DFT results

KBaNbSe4 (space group P2_1/m); r2SCAN+rVV10; unit cell volume (14 atoms) 454.4 Å³